## tetragonal Al2CuPd6 (space group P4_2/mnm)
r²SCAN results
energy above hull (E_hull): 16 meV per atom
atomization energy per atom: 4.56 eV atom⁻¹
electronic density of states at the Fermi level N(EF): 0.38 per eV per atom
band value of the electronic specific heat coefficient: 8.10 mJ/(mol K²)
ρ: 9.86 g/cc

## monoclinic Ti2Zr3 (space group C2/c)
r²SCAN results
energy above hull (E_hull): 56 meV per atom
atomization energy per atom: 5.23 eV atom⁻¹
electronic density of states at the Fermi level N(EF): 0.85 per eV per atom
band value of the electronic specific heat coefficient: 10.00 mJ/(mol K²)
ρ: 5.83 g/cc